Calculated properties

Calculations on Fe7Sn (space group I4/mmm) with HSE03 yield a magnetization M of 2.41 Bohr magnetons per atom.
With r2SCAN+U+rVV10, we obtain for WTlBr3Cl3 (space group Cm) a magnetization M of 0.00 Bohr magnetons per atom.